DFT results

Calculations on Li3CrV2Se6 (space group C2/m) with r2SCAN yield a unit cell volume (24 atoms) of 445.9 Å³ and a volume per atom of 18.58 Å³.